Compound & Symmetry & Theory & Remark & Result \\
\hline
HfZrN₂ & P6̄m2 & PBEsol & without LO-TO splitting & top zone-centre optical mode 653 cm^-1 \\
CsNaS & P4/nmm & PBEsol & - & lowest ω_opt(Γ) (< 0 if imaginary) 53.41 cm^-1; Tr(κ_L)/3 at 300 K 1.343 W m⁻¹ K⁻¹; κ_L (⊥ c, 300 K) 1.499 W m⁻¹ K⁻¹; lattice thermal conductivity κ_L along c at 300 K 1.033 W m⁻¹ K⁻¹; average lattice thermal conductivity of the isotopically pure crystal at 300 K 1.344 W m⁻¹ K⁻¹ \\